Crystal, Symmetry, Case, Method, Remark, Result, measured
CdSn4Se5, I4/m, at 4.5 GPa, LAK, -, V/N 26.4 Å³/atom, -
AgFe2Mo3O12, P-1, -, r²SCAN+U, -, G 25.7 GPa; Young's modulus E 65.9 GPa; Poisson's ratio ν 0.28; crystal density 4.52 g/cm^3; B 45.3 GPa; universal anisotropy index (5G_V/G_R + K_V/K_R − 6) 1.8, -
Nd3Co4Sn13, Pm-3n, -, r²SCAN, -, first-neighbor distance r(Co–Sn) 2.60 Å; closest Sn–Sn contact distance 3.03 Å; first-neighbor distance r(Nd–Sn) 3.31 Å, -
Ag2SiP2, I-42d, -, r²SCAN, -, α_e 0.088; conduction-band polaron binding energy 3.5 meV; polaronic electron mass 0.19 m_e; hole Fröhlich coupling constant 0.102; hole polaron binding energy 4.0 meV; hole-polaron mass m_pol 0.26 m_e, -
Np(IO3)4, P4_2/n, -, r²SCAN+rVV10, -, VB effective density of states at 300 K 2e+21 per cm³; spacing between the uppermost valence band and the next one of like spin 0.00 eV; depth of the opposite-spin valence-band top below the VBM 1.26 eV, -
ammonium trifluoroberyllate, P2_1/c, -, HSE, -, calculated energy band gap 9.19 eV, -
Rb5NaO2Te, P4/mmm, -, HISS, -, calculated smallest direct gap 2.167 eV; directionally averaged hole effective mass (harmonic mean) 2.171 m_e; shear modulus (VRH average) 7.40 GPa; Young's modulus (Voigt–Reuss–Hill average) 19.73 GPa; single-crystal elastic constant C11 34.51 GPa; single-crystal elastic constant C12 8.99 GPa, -
Pd3InAs3, Cm, -, r²SCAN+rVV10, -, crystal density 8.61 g/cm^3; energy relative to the most stable decomposition products 126 meV/atom; E_coh 3.91 eV per atom; density of states at the Fermi level 0.45 per eV per atom, -
glassy Y0.4Si0.39B0.13Al0.08O1.7, -, -, r²SCAN+rVV10, a learned potential made the glass, mass per unit volume 3.706 g/cm^3; elastic modulus 96.4 GPa; average cation coordination number 5.01; average bond length 1.997 Å; energy of formation -3.32 eV per atom, -
VRh6Ga, P4/mmm, -, r²SCAN, -, magnitude of the Ga quadrupole coupling constant 4.05 MHz; highest nuclear quadrupole resonance frequency of gallium 2.03 MHz, -
cadmium(II) oxide, I4/m, -, r²SCAN, -, calculated E_g^dir 0.63 eV, CdO (Fm-3m): smallest direct gap 2.2 eV
Ta4N5, I4/m, -, "r²SCAN+rVV10, for the best-conducting or the mean polarisation", -, photon energy at which the interband ε_2 reaches 1 for the best-conducting or the mean polarization 0.82 eV; ħω_p of the lowest plasmon (most conductive polarisation or polarisation average) 3.04 eV, -
ZnTaO3F, P-1, Eu on Zn's site, r²SCAN with HSE06 band edges, -, "zero-phonon line (ZPL) for hole capture at q = 0 3.72 eV; relaxation energy E_rel (hole capture, initial charge 0) 0.79 eV; ⟨ħω⟩ (h⁺ capture, initial q = 0) 67 meV; lower bound on the Huang–Rhys factor S for hole capture in charge state 0 11.9; crossing-point barrier for nonradiative multiphonon hole capture by the center in charge state 0 2.69 eV; peak photon energy emitted if hole capture by the 0 charge state is radiative 2.92 eV", -
Zn2Fe7O12, I4_1/amd, -, r²SCAN+U, -, highest magnetic moment on any atom 4.02 μB; magnetisation μ_0M 1.33 T; ferromagnetic stabilization energy relative to the lowest competing magnetic order -45 meV per magnetic atom, -
Tl3Cr2O8, R-3m, -, r²SCAN+rVV10, -, V/N 15.3 Å³/atom, -
NaLa6OsI12, R-3, -, r²SCAN+rVV10, -, average Bader charge of Na 0.86 e; average Bader charge of La 1.63 e; average Bader charge of Os -2.42 e; average Bader charge of I -0.69 e, -